DFT results

phonons at Γ and the response to a field (r2SCAN+rVV10) predicts that SnCdBaP<sub>2</sub> (space group R-3m, #166) (temperature: 600, bands: hse06, carriers: holes, doping: 19) has a static relative permittivity supplied to AMSET of 24.3 and an effective polar-mode energy E<sub>po</sub> of 28 meV.
phonons at Γ and the response to a field (r2SCAN) gives Te<sub>2</sub>Se (space group P2/c, #13) (temperature: 300, bands: hse06, carriers: holes, doping: 19) a static relative permittivity supplied to AMSET of 12.2 and an effective polar-mode energy E<sub>po</sub> of 12 meV.
phonons at Γ and the response to a field (r2SCAN+rVV10) gives HgCd2Te3 (space group Cmc21) a static relative permittivity supplied to AMSET of 12.9 and an effective polar-mode energy E<sub>po</sub> of 15 meV.
phonons at Γ and the response to a field (r2SCAN+rVV10) gives CuSbTeSe (space group Pnma, #62) (temperature: 600, bands: hse06, carriers: electrons, doping: 19) a static relative permittivity supplied to AMSET of 85.0 and an effective polar-mode energy E<sub>po</sub> of 15 meV.